BaCa₂RhSr [P4/mmm, No. 123] was studied in DFT (r2SCAN), where its interband contribution to ε2 at 0.5 eV equals 51, its interband contribution to ε2 at 0.75 eV equals 31, its interband contribution to ε2 at 1 eV equals 21, its interband contribution to ε2 at 1.25 eV equals 17, its interband contribution to ε2 at 1.5 eV equals 15 and its interband contribution to ε2 at 2 eV equals 11.
Within DFT (r2SCAN), Au₂CuZn₆ [Immm, No. 71] is found to have an interband contribution to ε2 at 3 eV of 8.6 and an interband contribution to ε2 at 5 eV of 4.1.
Se₈TaTi₃ [R-3m, No. 166] was studied in r2SCAN+rVV10, where its interband contribution to ε2 at 3 eV equals 5.4 and its interband contribution to ε2 at 5 eV equals 9.3.
GaIrMg₄ [I4/mcm, No. 140] was studied in DFT (r2SCAN), where its interband contribution to ε2 at 0.5 eV equals 31, its interband contribution to ε2 at 0.75 eV equals 37, its interband contribution to ε2 at 1 eV equals 50, its interband contribution to ε2 at 1.25 eV equals 29, its interband contribution to ε2 at 1.5 eV equals 19 and its interband contribution to ε2 at 2 eV equals 17.
CaSc4Se5 [C2/m] was studied in DFT (r2SCAN), where its interband contribution to ε2 at 0.5 eV equals 25, its interband contribution to ε2 at 0.75 eV equals 47, its interband contribution to ε2 at 1 eV equals 27, its interband contribution to ε2 at 1.25 eV equals 11, its interband contribution to ε2 at 1.5 eV equals 5.7 and its interband contribution to ε2 at 2 eV equals 2.4.
Within DFT (r2SCAN), CaNi₃Si₂ [C2/m, No. 12] is found to have an interband contribution to ε2 at 3 eV of 6.9 and an interband contribution to ε2 at 5 eV of 6.2.
Within DFT (r2SCAN), GaIn₂Y₅ [Pbam, No. 55] is found to have an interband contribution to ε2 at 0.5 eV of 49, an interband contribution to ε2 at 0.75 eV of 37, an interband contribution to ε2 at 1 eV of 33, an interband contribution to ε2 at 1.25 eV of 33, an interband contribution to ε2 at 1.5 eV of 27 and an interband contribution to ε2 at 2 eV of 15.
Within DFT (r2SCAN), CaCd₂Cu₉ [P4/mbm, No. 127] is found to have an interband contribution to ε2 at 3 eV of 8.2 and an interband contribution to ε2 at 5 eV of 4.4.
Within DFT (r2SCAN), GaNbTa₂ [P4/mmm, No. 123] is found to have an interband contribution to ε2 at 3 eV of 20 and an interband contribution to ε2 at 5 eV of 13.
Co₂Si₇Y₃ [Amm2, No. 38] was studied in DFT (r2SCAN), where its interband contribution to ε2 at 0.5 eV equals 57, its interband contribution to ε2 at 0.75 eV equals 33, its interband contribution to ε2 at 1 eV equals 24, its interband contribution to ε2 at 1.25 eV equals 24, its interband contribution to ε2 at 1.5 eV equals 21 and its interband contribution to ε2 at 2 eV equals 23.
Within DFT (r2SCAN), ordered YPd₂Ga₀.₅Al₁.₅ [P-4m2, No. 115] is found to have an interband contribution to ε2 at 3 eV of 4.7 and an interband contribution to ε2 at 5 eV of 6.7.
Within DFT (r2SCAN), AgBaGe₂ [Cmcm, No. 63] is found to have an interband contribution to ε2 at 3 eV of 9.1 and an interband contribution to ε2 at 5 eV of 7.8.
AlB₁₀Ta₄ [P6/mmm, No. 191] was studied in DFT (r2SCAN), where its interband contribution to ε2 at 0.5 eV equals 85, its interband contribution to ε2 at 0.75 eV equals 64, its interband contribution to ε2 at 1 eV equals 48, its interband contribution to ε2 at 1.25 eV equals 36, its interband contribution to ε2 at 1.5 eV equals 27 and its interband contribution to ε2 at 2 eV equals 20.
Within DFT (r2SCAN), Pt₂RuY₃ [P4/mmm, No. 123] is found to have an interband contribution to ε2 at 0.5 eV of 62, an interband contribution to ε2 at 0.75 eV of 43, an interband contribution to ε2 at 1 eV of 34, an interband contribution to ε2 at 1.25 eV of 26, an interband contribution to ε2 at 1.5 eV of 20 and an interband contribution to ε2 at 2 eV of 13.
Within DFT (r2SCAN), CaAu2Al3 [C2/m] is found to have an interband contribution to ε2 at 0.5 eV of 91, an interband contribution to ε2 at 0.75 eV of 68, an interband contribution to ε2 at 1 eV of 46, an interband contribution to ε2 at 1.25 eV of 27, an interband contribution to ε2 at 1.5 eV of 19 and an interband contribution to ε2 at 2 eV of 14.
CeCo4B4-type B₄Rh₄Y was studied in DFT (r2SCAN), where its interband contribution to ε2 at 0.5 eV equals 50, its interband contribution to ε2 at 0.75 eV equals 39, its interband contribution to ε2 at 1 eV equals 24, its interband contribution to ε2 at 1.25 eV equals 27, its interband contribution to ε2 at 1.5 eV equals 27 and its interband contribution to ε2 at 2 eV equals 19.
Within DFT (r2SCAN), CdCu₂Zr [Fm-3m, No. 225] is found to have an interband contribution to ε2 at 3 eV of 9.7 and an interband contribution to ε2 at 5 eV of 15.
Within DFT (r2SCAN), B₂Fe [Pmmn, No. 59] is found to have an interband contribution to ε2 at 0.5 eV of 29, an interband contribution to ε2 at 0.75 eV of 35, an interband contribution to ε2 at 1 eV of 28, an interband contribution to ε2 at 1.25 eV of 21, an interband contribution to ε2 at 1.5 eV of 19 and an interband contribution to ε2 at 2 eV of 15.
Within DFT (r2SCAN), CaLa₃Pt₂ [Pmc2₁, No. 26] is found to have an interband contribution to ε2 at 0.5 eV of 86, an interband contribution to ε2 at 0.75 eV of 50, an interband contribution to ε2 at 1 eV of 29, an interband contribution to ε2 at 1.25 eV of 22, an interband contribution to ε2 at 1.5 eV of 21 and an interband contribution to ε2 at 2 eV of 14.
Within DFT (r2SCAN), MgVRh [P4/nmm] is found to have an interband contribution to ε2 at 0.5 eV of 26, an interband contribution to ε2 at 0.75 eV of 41, an interband contribution to ε2 at 1 eV of 62, an interband contribution to ε2 at 1.25 eV of 57, an interband contribution to ε2 at 1.5 eV of 52 and an interband contribution to ε2 at 2 eV of 30.
Ga₂MgZr₂ [P4/mbm, No. 127] was studied in DFT (r2SCAN), where its interband contribution to ε2 at 0.5 eV equals 36, its interband contribution to ε2 at 0.75 eV equals 39, its interband contribution to ε2 at 1 eV equals 38, its interband contribution to ε2 at 1.25 eV equals 33, its interband contribution to ε2 at 1.5 eV equals 31 and its interband contribution to ε2 at 2 eV equals 21.
Zr2TiIr3 [Immm] was studied in DFT (r2SCAN), where its interband contribution to ε2 at 0.5 eV equals 32, its interband contribution to ε2 at 0.75 eV equals 39, its interband contribution to ε2 at 1 eV equals 33, its interband contribution to ε2 at 1.25 eV equals 27, its interband contribution to ε2 at 1.5 eV equals 25 and its interband contribution to ε2 at 2 eV equals 22.
Cu₂PdSr₂ [C2/m, No. 12] was studied in DFT (r2SCAN), where its interband contribution to ε2 at 3 eV equals 7.8 and its interband contribution to ε2 at 5 eV equals 3.3.
Within DFT (r2SCAN), NiPt₂Te₄ [C2/m, No. 12] is found to have an interband contribution to ε2 at 0.5 eV of 116, an interband contribution to ε2 at 0.75 eV of 77, an interband contribution to ε2 at 1 eV of 53, an interband contribution to ε2 at 1.25 eV of 33, an interband contribution to ε2 at 1.5 eV of 25 and an interband contribution to ε2 at 2 eV of 16.